{"compound": "tetragonal ordered Hg₀.₅Cd₀.₅Te", "space_group": "P4̄m2", "method": "DFT-PBE", "conventional cell volume (4 atoms) [Å³]": 146.0}
{"compound": "tetragonal Ag₂CuTe₄V", "space_group": "P4̄2m", "method": "r2SCAN+rVV10", "conventional cell volume [Å³]": 232.8, "number of atoms in the cell": 8}
{"compound": "trigonal SSeSi", "space_group": "P3m1", "method": "PET-OMat-S+D3(BJ) (machine-learned potential)", "unit cell volume (3 atoms) [Å³]": 59.32}
{"compound": "rhombohedral AlGa₃O₆", "space_group": "R3", "method": "DFT (LDA)", "unit-cell volume (hexagonal axes) [Å³]": 276.9, "number of formula units Z": 3}
{"compound": "hexagonal SeTi", "space_group": "P6₃/mmc", "method": "PET-OMAD-S (machine-learned potential)", "volume of the conventional unit cell [Å³]": 65.90, "number of formula units Z": 2, "volume per atom [Å³]": 16.48}
{"compound": "Ta3Ni7", "space_group": "P-1", "method": "DFT-r2SCAN", "cell volume V (Z = 2) [Å³]": 249.0}
{"compound": "Li3CuO2", "space_group": "Ibam", "method": "DFT-r2SCAN", "unit-cell volume (24 atoms) [Å³]": 219.8}
{"compound": "triclinic HgC₁₂N₆H₈Br₂", "space_group": "P1̄", "method": "r2SCAN+rVV10", "cell volume V (Z = 1) [Å³]": 352.6, "volume per atom [Å³]": 12.16}